[BEEF-vdW] CeCu2Si2 in I4/mmm: cell volume (10 atoms) = 167.4 Å³
[PBEsol+D3(BJ)] ZnCdCaSe3 in No. 44: cell volume V (12 atoms) = 324.2 Å³
[PBE] zinc metagermanate ilmenite: cell volume (hexagonal axes) = 310.4 Å³, number of atoms in the cell = 30, volume per atom = 10.35 Å³
[r2SCAN] Li2Co5O10 in C2/m: conventional cell volume = 323.3 Å³, number of formula units Z = 2